First-principles data

C16H32In2N4 (P-1, No. 2) was studied in r2SCAN+rVV10, where its E_hull equals 194 meV/atom, its E_coh equals 4.15 eV/atom and its ρ_calc equals 1.72 g/cm3.
Lu4O4Se3 (Amm2, No. 38) was studied in r2SCAN, where its E_hull equals 27 meV/atom, its E_coh equals 6.32 eV/atom and its ρ_calc equals 8.89 g/cm3.